Computed values

Within r2SCAN+rVV10 with HSE06 band edges, Fe on Mo's site in 3R-MoSe2 (R3m) (in the growth that favours it most) is found to have a formation energy (charge +2, Fermi level at VBM) of 1.44 eV, a formation energy (charge +1, Fermi level at VBM) of 1.32 eV, a formation energy (charge 0, Fermi level at VBM) of 1.65 eV, a formation energy (charge -1, Fermi level at VBM) of 2.28 eV, a formation energy (charge -2, Fermi level at VBM) of 3.35 eV and a formation energy (charge -3, Fermi level at VBM) of 4.60 eV.
An arsenic self-interstitial in ordered AlSb₀.₁₂₅As₀.₈₇₅ (F-43m) (in the growth limit that most favours this defect) was studied in r2SCAN with HSE06 band edges, where its formation energy (charge 0, Fermi level at VBM) equals 3.94 eV and its formation energy (charge -1, Fermi level at VBM) equals 4.87 eV.